{"compound": "Zn4TeSSe2", "space_group": "Pm, monoclinic", "method": "r2SCAN meta-GGA", "cell volume V [Å³]": 186.4, "number of formula units Z": 1}
{"compound": "BaAuZnGa2", "space_group": "I-4m2, tetragonal", "method": "PET-OMat-S (machine-learned potential)", "cell volume (Z = 2) [Å³]": 233.5}
{"compound": "InRhS3", "space_group": "I41/amd", "method": "r2SCAN meta-GGA", "cell volume [Å³]": 1672, "number of formula units Z": 16, "volume per atom [Å³]": 20.90}
{"compound": "TaNbP2", "space_group": "P3m1, trigonal", "method": "DFT (PBEsol)", "cell volume V [Å³]": 74.91, "number of formula units Z": 1, "volume per atom [Å³]": 18.73}
{"compound": "CaPb3F8", "space_group": "Pm-3m, cubic", "method": "r2SCAN meta-GGA", "unit cell volume [Å³]": 195.5, "number of atoms in the cell": 12}
{"compound": "Ti5W4Al", "space_group": "P4/mmm, tetragonal", "method": "r2SCAN+SOC", "unit cell volume [Å³]": 159.7, "number of formula units Z": 1}
{"compound": "Mg2Cd2S2TeSe", "space_group": "Pm, monoclinic", "method": "r2SCAN meta-GGA", "unit cell volume (8 atoms) [Å³]": 217.8}
{"compound": "SrHgTl", "space_group": "P63mc", "method": "r2SCAN meta-GGA", "unit cell volume (Z = 2) [Å³]": 179.0}
{"compound": "MoPt2Au2", "space_group": "P-3m1, trigonal", "method": "EAM (force field)", "unit cell volume [Å³]": 80.08, "number of formula units Z": 1, "volume per atom [Å³]": 16.02}
{"compound": "Pt5Tl", "space_group": "Cmmm", "method": "HSE06 hybrid DFT", "unit-cell volume [Å³]": 193.4, "number of formula units Z": 2}
{"compound": "AgGaTe2", "space_group": "I-42d", "method": "HSE06 hybrid DFT", "conventional cell volume (Z = 4) [Å³]": 494.2}
{"compound": "Ni3IrO6", "space_group": "R3, rhombohedral", "method": "r2SCAN meta-GGA", "unit cell volume (hexagonal axes, 30 atoms) [Å³]": 291.3}
{"compound": "AuLiF6", "space_group": "R-3, rhombohedral", "method": "r2SCAN meta-GGA", "unit cell volume (hexagonal axes) [Å³]": 291.1, "number of formula units Z": 3}
{"compound": "cubic BaF2", "space_group": "Fm-3m, cubic", "method": "r2SCAN meta-GGA", "unit cell volume [Å³]": 237.6, "number of atoms in the cell": 12}
{"compound": "V3GeN2", "space_group": "P6_3/mmc, hexagonal", "method": "SOGGA11", "cell volume [Å³]": 131.8, "number of formula units Z": 2}
{"compound": "NaAsS2", "space_group": "C2/c", "method": "N12", "volume of the conventional unit cell [Å³]": 354.4, "number of atoms in the cell": 16}